With r2SCAN meta-GGA, we obtain for Re4Al11 (P-1) a shortest Re–Al bond length of 2.46 Å and a shortest Al–Al distance of 2.59 Å.